Calculated properties

Ca2Ni4RhGe3 (No. 115)
functional: r2SCAN
logarithmic volume derivative of the magnetic moment: 20.5
K: 112 GPa